| formula | space group | system | functional | remark | result |
|---|---|---|---|---|---|
| Y5Rh2 | C2/c | - | r²SCAN | - | resistivity × MFP, worst axis 29.7 ×10⁻¹⁶ Ω m²; current spin polarization 0.0 % |
| LaAu3(CN)6·3H2O | P63/mcm | - | r²SCAN+rVV10 | - | La-site Vzz 2.94 ×10²¹ V/m²; (Vxx − Vyy)/Vzz at the La site 0.00; absolute value of the nuclear quadrupole coupling constant of lanthanum 14.6 MHz; highest ν_NQR(La) 3.13 MHz; (Vxx − Vyy)/Vzz at the C site 0.06 |
| TiMo6Ru | P4/mmm | - | r²SCAN, with independent particles | - | film extinction coefficient at 365 nm 3.57; thin-film refractive index (n) at λ = 365 nm 3.35 |
| half-Heusler TiPtGe | F-43m | - | PBEsol | - | lowest optical phonon frequency at Γ (imaginary shown as negative) 199.4 cm^-1 |
| ScSbO4 | P21/c | at 600 K | r²SCAN | - | median mean free path (MFP) of heat-conducting phonons 27 nm; thermal-conductivity-weighted median phonon group velocity 4.1 km/s; thermal-conductivity-weighted median phonon lifetime 5.8 ps |
| Ta7B2C6 | P-3m1 | interstitial H (H_i) | revTPSS | - | net spin moment change of the simulation cell after inserting one hydrogen atom 0.00 μ_B |
| BaTaO3 | Pm-3m | - | LDA | doubtful: it includes the strain energy of another functional's geometry | formation energy from the elements -3.3 eV per atom |
| monoclinic CuAl(11-2)/tetragonal Sn(110) | - | - | r²SCAN+rVV10 | - | ideal work of separation 2.06 J/m^2; shortest interatomic distance across the interface 2.60 angstrom |
| BeSiP2 | I-42d | - | MS-B86bl | - | calculated Eg 1.5 eV |
| SrTiPt | P4/nmm | - | r²SCAN | - | density of states at the Fermi level with spin-orbit coupling 0.96 per eV per atom |
| ScInO3 | R3c | - | MACE-MPA-0 (machine-learned potential) | - | bulk modulus B 162 GPa |
| Rb6PbCl8 | R-3 | - | HSE06 | - | calculated Eg 5.5 eV |
| fcc copper | - | -1% uniaxial strain along [001] | AM05 | - | in-plane ρλ product 6.492 10⁻¹⁶ Ω m²; c-axis resistivity–mean free path product 6.522 10⁻¹⁶ Ω m²; strain energy per atom 0.188 meV per atom; σ_uniaxial (tensile > 0) -0.555 GPa |
| CrB-type zirconium monosilicide | - | at 600 K | r²SCAN | - | phonon frequency below which 50% of the heat is carried 99 cm^-1; phonon frequency below which 90% of the heat is carried 164 cm^-1 |
| Ca3AgO4 | Cmmm | - | r²SCAN | - | magnetization M 0.0 μB per atom |
| Pd8CuSb2 | Immm | - | r²SCAN | - | reflectance at 450 nm 55 %; reflectance at 550 nm 59 %; reflectance at 633 nm 61 %; reflectance at 650 nm 61 % |
| TaZn5 | P-62m | - | HSE06 | - | density of states within about 0.2 eV of the Fermi energy 0.474 states/eV per atom |
| Hg8Cd3WTe8S4 | Cm | - | r²SCAN+rVV10 | the magnetic order is undecided | maximum local magnetic moment 0.31 μ_B; magnetization 0.00 T; magnitude of the spin polarization at the Fermi level 0.00 %; energy of the lowest non-ferromagnetic order relative to the ferromagnetic state -3 meV per magnetic atom |
| cubic NiAl(110) on cuprite Cu2O(110) | - | - | r²SCAN+rVV10 with HSE06 band edges | this method failed a lab check: a barrier's change between two metals on one substrate | n-type Schottky barrier height 0.82 eV; p-type Schottky barrier height 1.13 eV |
| InSeS | P21/c | at 600 K | r²SCAN+rVV10 | - | κph 1.1 W/m·K; lattice contribution to thermal conductivity in the isotopically pure limit 1.1 W/m·K; lattice thermal conductivity κL for 100 nm grains 0.88 W/m·K; lattice contribution to the thermal diffusivity 0.69 mm²/s; constant-volume heat capacity 1.58 MJ/(m³ K); heat-capacity-weighted anharmonic linewidth (% of frequency) 6.1 |
| Y2IrSe | R-3m | - | r²SCAN | - | reflection dip wavelength λ_dip 450 nm; reflectance at the dip minimum 30 % |
| KTaP2O6(P2O7) | P212121 | Ba substitutional on K (Ba_K), in the growth that favours it most | r²SCAN with HSE06 band edges | further charges may be stable | energy of formation for net charge +1 with the electron chemical potential at the VBM -4.05 eV; energy of formation for net charge 0 with the electron chemical potential at the VBM 0.03 eV |
| Ru5Rh3 | Amm2 | - | PBEsol | - | lowest optical phonon frequency at Γ (imaginary shown as negative) 129.7 cm^-1; electron-phonon coupling constant λ 0.420; 300 K electron mean free path 6.396 nm |
| α-MoO3 | Pnma | electrons | HSE06 + SOC | - | S at carrier concentration 1e+18 cm⁻³ and T = 600 K -684 μV/K; S at carrier concentration 1e+19 cm⁻³ and T = 600 K -486 μV/K; S at carrier concentration 1e+20 cm⁻³ and T = 600 K -290 μV/K; S at carrier concentration 1e+21 cm⁻³ and T = 600 K -109 μV/K |
| Ba3Pd2Zn9 | Immm | - | r²SCAN | - | 5p-projected electron count per Ba site in the occupied bands 6.0; occupied Ba 5p band center relative to the Fermi level -13.81 eV; 4d-projected electron count per Pd site in the occupied bands 9.6; occupied Pd 4d band center relative to the Fermi level -3.05 eV; 3d-projected electron count per Zn site in the occupied bands 10; occupied Zn 3d band center relative to the Fermi level -7.43 eV |
| ordered ScSb0.75As0.25 | Cmmm | - | r²SCAN | - | Sc 3d PDOS at EF (states/eV/Sc atom) 0.19; Sb 5s PDOS at EF (states/eV/Sb atom) 0.001; Sb 5p PDOS at EF (states/eV/Sb atom) 0.094; As 4s PDOS at EF (states/eV/As atom) 0.00; As 4p PDOS at EF (states/eV/As atom) 0.062 |
| ZnVF6 | C2/m | - | r²SCAN+U | - | mean Bader effective charge QB of Zn 1.59 e; mean Bader effective charge QB of V 2.47 e; mean Bader effective charge QB of F -0.68 e |
| Cs3Rb2VF9 | P-1 | - | r²SCAN+U shifted to the HSE06 gap | - | direct absorption onset at α = 1 μm⁻¹ 4.29 eV; calculated absorption onset relative to the band gap 0.88 eV; direct absorption onset at α = 10 μm⁻¹ 6.66 eV; absorption coefficient at 589 nm from direct transitions 0.00 per μm; theoretical maximum power conversion efficiency of a 0.5 μm thick solar cell from direct absorption 0.0 % |
| Mn2PdAl | I4/mmm | - | r²SCAN | - | formation energy from the elements -0.4 eV per atom |
| PbGd2Br2 | P-3m1 | - | r²SCAN+rVV10 | - | mean atomic volume 32 Å3/atom |
| NaCaMgAlSi4O12 | C2 | - | HSE06 | - | calculated minimum direct band gap 7.23 eV |
| NbNiRu2 | P4/mmm | - | r²SCAN | - | minimum niobium–ruthenium bond distance d_min 2.67 angstrom; minimum nickel–ruthenium bond distance d_min 2.67 angstrom |